{"formula": "SrNiO2", "sg": "Cmcm", "xc": "PET-OMat-S (machine-learned potential)", "unit-cell volume [Å³]": 228.7, "number of formula units Z": 4}
{"formula": "Ag4CuAuNb2Te8", "sg": "I-4m2", "xc": "r2SCAN", "unit-cell volume [Å³]": 1007, "number of formula units Z": 2}
{"formula": "ZnInAlS4", "sg": "R3m", "xc": "r2SCAN+rVV10", "unit-cell volume (hexagonal axes, Z = 3) [Å³]": 439.3, "volume per atom [Å³]": 20.92}
{"formula": "In2O3 (indium oxide)", "sg": "C2/m", "xc": "PBEsol", "unit-cell volume (30 atoms) [Å³]": 367.5}
{"formula": "HgCd2Te3", "sg": "Pmn21", "xc": "r2SCAN", "unit-cell volume [Å³]": 424.0, "number of atoms in the cell": 12, "volume per atom [Å³]": 35.33}
{"formula": "CrFePt2Pd2Cu2", "sg": "C222", "xc": "PBEsol", "remark": "not the ground state", "unit-cell volume (16 atoms) [Å³]": 213.3}
{"formula": "W2Ru5Ni", "sg": "Amm2", "xc": "r2SCAN+rVV10", "unit-cell volume [Å³]": 217.2, "number of atoms in the cell": 16}
{"formula": "LiSr2O6I", "sg": "R-3", "xc": "r2SCAN", "unit-cell volume (hexagonal axes) [Å³]": 372.5, "number of atoms in the cell": 30}
{"formula": "KSeAsS", "sg": "Cc", "xc": "AM05", "unit-cell volume (Z = 4) [Å³]": 533.3, "volume per atom [Å³]": 33.33}
{"formula": "Al2TaNbO8", "sg": "Imm2", "xc": "PBEsol0+SOC", "unit-cell volume [Å³]": 241.9, "number of formula units Z": 2}
{"formula": "SrBiSb", "sg": "Cmmm", "xc": "r2SCAN+rVV10", "unit-cell volume [Å³]": 388.4, "number of formula units Z": 4}
{"formula": "Cd2STe", "sg": "P3m1", "xc": "PBE", "unit-cell volume [Å³]": 123.7, "number of formula units Z": 1}
{"formula": "beta-gallium nitride", "xc": "LDA", "unit-cell volume [Å³]": 88.78, "number of atoms in the cell": 8}
{"formula": "YAlF6", "sg": "R-3", "xc": "r2SCAN", "unit-cell volume (hexagonal axes) [Å³]": 351.1, "number of atoms in the cell": 24, "volume per atom [Å³]": 14.63}
{"formula": "BeCoO2", "sg": "I-42d", "xc": "r2SCAN", "unit-cell volume (16 atoms) [Å³]": 141.9, "volume per atom [Å³]": 8.870}
{"formula": "CoMnF6", "sg": "R-3", "xc": "r2SCAN+U", "unit-cell volume (hexagonal axes, 24 atoms) [Å³]": 284.6}
{"formula": "Ba4AlNbO8", "sg": "Cmmm", "xc": "r2SCAN", "unit-cell volume (28 atoms) [Å³]": 428.1}
{"formula": "Ca4ScSe5", "sg": "I4/mmm", "xc": "r2SCAN+rVV10", "unit-cell volume (Z = 2) [Å³]": 488.8}
{"formula": "La3C2", "sg": "P-3m1", "xc": "r2SCAN", "unit-cell volume [Å³]": 129.6, "number of formula units Z": 1, "volume per atom [Å³]": 25.93}
{"formula": "Ru4Al3Si", "sg": "Pmmm", "xc": "HSE06", "unit-cell volume [Å³]": 102.7, "number of atoms in the cell": 8, "volume per atom [Å³]": 12.83}
{"formula": "L12 Pt3In", "sg": "Pm-3m", "xc": "BEEF-vdW", "unit-cell volume [Å³]": 67.73, "number of formula units Z": 1}
{"formula": "CsYCd3S5", "sg": "R3m", "xc": "r2SCAN", "unit-cell volume (hexagonal axes, 30 atoms) [Å³]": 807.9}
{"formula": "GaAlN2", "sg": "Pmn21", "xc": "LDA", "unit-cell volume [Å³]": 85.51, "number of atoms in the cell": 8}
{"formula": "FeB-type HfSi", "sg": "Pnma", "xc": "LAK", "unit-cell volume (8 atoms) [Å³]": 138.2}